According to r2SCAN, monoclinic BaAu2Zn3 (#12) has a volume of the conventional unit cell of 522.0 Å³ and a number of formula units Z of 4.
According to PET-OMat-S (machine-learned potential), triclinic CuFeCl3Br (#1) has a cell volume V (Z = 1) of 174.5 Å³.
According to PBEsol, rhombohedral PdCoOTe (#160) has a volume of the conventional unit cell (hexagonal axes) of 187.7 Å³ and a number of atoms in the cell of 12.
According to PBEsol, La2Ir2GeSi (P4mm) has a unit cell volume (6 atoms) of 125.7 Å³.